Calculated properties

We ran r²SCAN+rVV10 on BiRuF₇ (space group P2₁2₁2₁) and found that its conventional cell volume (36 atoms) is 526.0 Å³ and its volume per atom is 14.61 Å³.